AgSb₂Br₁₂ in P1̄, #2 was studied in rVV10, where its density of states within about 0.4 eV of the Fermi level equals 0.645 states/eV per atom.
vanadium dioxide in Cmcm, #63 (+2.25% biaxial strain in (001), no Poisson relaxation) was studied in DFT (PBEsol), where its density of states within about 0.4 eV of the Fermi level equals 0.428 states/eV per atom, its spin polarisation near the Fermi level equals 86.54 %, its largest spin moment on one atom equals 1.587 μB, its energy relative to the unstrained cell equals 9.829 meV/atom and its mean in-plane stress, positive in tension equals 6.379 GPa.
SnTi₃ in Pm3̄m, #221 was studied in DFT (PBEsol), where its density of states within about 0.4 eV of the Fermi level equals 1.468 states/eV per atom.
A neutral vacant Nb site (next to 4 Ge, 2 Nb, 4 Si and 2 Ti) in Nb₄Ti₄Si₅Ge₃ in Pm, #6 (32-atom host supercell) was studied in HSEsol, where its density of states within about 0.4 eV of the Fermi level equals 0.449 states/eV per atom.
A Li dopant on a Zn site (next to 4 Al and 8 Pt) in AlZn₃Pt₄ in C2/m, #12 (1/12 substitution) was studied in DFT-LDA (remark: doubtful), where its density of states within about 0.4 eV of the Fermi level equals 0.208 states/eV per atom.
Within DFT (PBEsol), a vanadium dopant on a Hf site in HfCrAs₂ in P3̄m1, #164 (1/8 substitution) is found to have a density of states within about 0.4 eV of the Fermi level of 0.509 states/eV per atom, a spin polarisation near the Fermi level of 0.91 %, a net spin moment of the cell of 0.848 μB and a largest spin moment on one atom of 2.532 μB.
A neutral Pd-on-Au antisite defect in AuPd₆Ba₂B in R3̄m, #166 (40-atom host supercell) was studied in DFT (PBEsol), where its density of states within about 0.4 eV of the Fermi level equals 0.312 states/eV per atom.
CoMoP in Pnma, #62 was studied in HSE06 hybrid DFT, where its density of states within about 0.4 eV of the Fermi level equals 0.332 states/eV per atom.
Within DFT-LDA, CrPd3 in Pm-3m is found to have a density of states within about 0.4 eV of the Fermi level of 1.170 states/eV per atom, a spin polarisation near the Fermi level of 57.81 %, a largest spin moment on one atom of 2.512 μB, a magnetocrystalline anisotropy (positive for an easy axis) of 0.000 meV/atom, a magnetocrystalline anisotropy per volume (positive for an easy axis) of 0.000 MJ/m³ and an orbital moment of the most magnetic element of 0.012 μB.
Within rev-vdW-DF2, Ti₃HfS₂Se₄Te₂ in Cm, #8 (remark: doubtful) is found to have a density of states within about 0.4 eV of the Fermi level of 0.386 states/eV per atom.
Within HISS, a neutral N interstitial in Au2AgTe4 in C2/c (28-atom cell) is found to have a density of states within about 0.4 eV of the Fermi level of 0.298 states/eV per atom.
Within r2SCAN meta-GGA, a neutral vacant Ta site (next to 5 Ge, 8 Ta and 2 V) in VTa₉Ge₆ in Amm2, #38 (32-atom host supercell) is found to have a density of states within about 0.4 eV of the Fermi level of 0.526 states/eV per atom.